First-principles data

Y2Ga3 (Fdd2, no. 43) by r2SCAN => shear modulus 46.8 GPa, Young's modulus 117 GPa, Poisson ratio 0.25, density 6.01 g/cm³, hydrostatic bulk modulus 77.8 GPa, universal anisotropy index 0.05
Sr4Ge3O10 (I4/mmm, no. 139) by r2SCAN => shear modulus 104 GPa, Young's modulus 258 GPa
CaBi (P63/mmc, no. 194) by r²SCAN+rVV10 => shear modulus 18.9 GPa, Young's modulus 48.5 GPa, Poisson ratio 0.29, density 6.04 g/cm³, hydrostatic bulk modulus 37.8 GPa, universal anisotropy index 0.64
BaNbAsO6 (P312, no. 149) by r2SCAN => shear modulus 41.9 GPa, Young's modulus 111 GPa, Poisson ratio 0.32, density 5.03 g/cm³, hydrostatic bulk modulus 95.4 GPa, universal anisotropy index 1.6
Ta5VMo6 (Immm, no. 71) by r2SCAN => shear modulus 76.4 GPa, Young's modulus 207 GPa, Poisson ratio 0.36, density 13 g/cm³, hydrostatic bulk modulus 239 GPa, universal anisotropy index 0.53
Ge3Te4 (R-3m, no. 166) by r²SCAN+rVV10 => shear modulus 7 GPa, Young's modulus 19 GPa
SrLaVO4 (Cc) by r2SCAN => shear modulus 77 GPa, Young's modulus 196 GPa
tetragonal CuFe2O4 by r²SCAN+U => shear modulus 67 GPa, Young's modulus 178 GPa; vs experiment: CuFe2O4 (phase not stated): Young's modulus = 150 GPa (298 K, approximate)